Within r²SCAN+U, Sr2GaCrO5 (strontium gallium chromium oxide) [Ima2, #46] is found to have a unit cell volume of 476.6 Å³ and a number of atoms in the cell of 36. NiAs-type magnesium monosulfide was studied in r²SCAN+D4, where its unit cell volume (Z = 2) equals 69.95 Å³. Li5MgMn2N3S [Pc, #7] was studied in r²SCAN, where its unit cell volume (Z = 2) equals 278.2 Å³. Within r²SCAN, ThPd3Be2 intermetallic [P6/mmm, #191] is found to have a unit cell volume (6 atoms) of 92.10 Å³. Within r²SCAN+rVV10, Sr2Ni2GeP [Pnma] is found to have a unit cell volume of 512.4 Å³, a number of formula units Z of 4 and a volume per atom of 21.35 Å³. RaCoCm2S5 [I4/mcm, #140] was studied in r²SCAN, where its unit cell volume equals 832.0 Å³, its number of atoms in the cell equals 36 and its volume per atom equals 23.11 Å³. Within GGA-PBEsol, Cu2GeSe3TeZn [P1, #1] is found to have a unit cell volume (Z = 1) of 180.9 Å³. Within GGA-PBEsol, Ti8Mn2Co3Rh3 [I4/mmm] is found to have a unit cell volume of 427.0 Å³, a number of formula units Z of 2 and a volume per atom of 13.34 Å³. La2AgRuO6 (lanthanum silver ruthenium oxide) [P21/c, #14] was studied in r²SCAN, where its unit cell volume (Z = 2) equals 276.2 Å³ and its volume per atom equals 13.81 Å³. Within r²SCAN, CaPt3As (calcium platinum arsenide) [P4/nmm, #129] is found to have a unit cell volume of 185.0 Å³ and a number of atoms in the cell of 10. ClCsF [I4/mmm, #139] was studied in SG4, where its unit cell volume equals 344.1 Å³ and its number of atoms in the cell equals 12. Sr2NbZrO6 (strontium niobium zirconium oxide) [P4/mmm, #123] was studied in MACE-MPA-0 (machine-learned potential), where its unit cell volume (Z = 1) equals 141.9 Å³ and its volume per atom equals 14.19 Å³. Nb8V intermetallic [I4/mmm, #139] was studied in DFT-LDA, where its unit cell volume (18 atoms) equals 301.5 Å³ and its volume per atom equals 16.75 Å³. Sc2AgGa3 intermetallic [Pmm2, #25] was studied in BEEF-vdW, where its unit cell volume (Z = 1) equals 111.5 Å³. F5KNaNbO [P4/nmm, #129] was studied in r²SCAN+rVV10, where its unit cell volume (18 atoms) equals 292.3 Å³. Within r²SCAN, NaWO3 [Pm-3m] is found to have a unit cell volume (5 atoms) of 58.69 Å³. Au2Ca2PSb [P3m1, #156] was studied in PET-OMat-S (machine-learned potential), where its unit cell volume equals 142.1 Å³ and its number of formula units Z equals 1. VCr5Pd2 intermetallic [P-4m2, #115] was studied in r²SCAN, where its unit cell volume (8 atoms) equals 101.0 Å³ and its volume per atom equals 12.62 Å³. Within PET-OMat-S (machine-learned potential), HfTa3C4 (hafnium tantalum carbide) [Pm-3m, #221] is found to have a unit cell volume of 92.02 Å³, a number of atoms in the cell of 8 and a volume per atom of 11.50 Å³. Within r²SCAN, Ca5B3O9F [Cm] is found to have a unit cell volume of 455.6 Å³ and a number of formula units Z of 2. RhSi2 [Cmce] was studied in r²SCAN, where its unit cell volume (Z = 8) equals 346.6 Å³. Sc2PtAs (scandium platinum arsenide) [P21/m, #11] was studied in r²SCAN, where its unit cell volume equals 153.0 Å³ and its number of formula units Z equals 2. K3NbSe4 (potassium niobium selenide) [R3c, #161] was studied in GGA-PBEsol, where its unit cell volume (hexagonal axes) equals 1508 Å³, its number of formula units Z equals 6 and its volume per atom equals 31.42 Å³. O4SiSn [P321, #150] was studied in GGA-PBEsol, where its unit cell volume (12 atoms) equals 234.4 Å³. Within r²SCAN+rVV10, I4MoOTl [C2, #5] (remark: not the ground state) is found to have a unit cell volume (14 atoms) of 448.0 Å³ and a volume per atom of 32.00 Å³. silicon(II) sulfide (SiS) [Cmc21, #36] was studied in rev-vdW-DF2, where its unit cell volume equals 176.6 Å³ and its number of formula units Z equals 4. IrPt intermetallic [Pm-3m, #221] was studied in r²SCAN, where its unit cell volume equals 30.24 Å³ and its number of formula units Z equals 1. ZrScAu2 intermetallic [P4mm, #99] was studied in MACE-MPA-0 (machine-learned potential), where its unit cell volume (4 atoms) equals 80.17 Å³. Within LAK, NaCdCl3 (sodium cadmium chloride) [Pm-3m, #221] is found to have a unit cell volume of 142.3 Å³ and a number of atoms in the cell of 5. Within GGA-PBEsol, GeN8PbSi4 [Pm, #6] is found to have a unit cell volume (Z = 1) of 164.4 Å³ and a volume per atom of 11.74 Å³. Mg4CdS5 (magnesium cadmium sulfide) [I4/m, #87] was studied in r²SCAN+rVV10, where its unit cell volume equals 361.0 Å³, its number of atoms in the cell equals 20 and its volume per atom equals 18.05 Å³. Within rev-vdW-DF2, MgBeBr4 (magnesium beryllium bromide) [Cmcm, #63] is found to have a unit cell volume of 600.5 Å³ and a number of atoms in the cell of 24.